HSE06 predicts that HfTcRhSn (F-43m, #216) has a theoretical energy gap of 0.27 eV.

rVV10 predicts that SnHgSe2 (Pmmn, #59) has a theoretical energy gap of 0.00 eV.